Within r²SCAN + SOC, hole transport in rubidium sodium oxide RbNaO (P4/nmm) is found to have a largest ratio of power factor to scattering time at 300 K of 17 ×10¹⁰ W/(m K² s), a largest ratio of power factor to scattering time at 600 K of 30 ×10¹⁰ W/(m K² s) and a largest ratio of power factor to scattering time at 900 K of 31 ×10¹⁰ W/(m K² s).
Within r²SCAN, uranium boron carbide (P212121) is found to have a net magnetic moment μ of 0.00 μB per atom.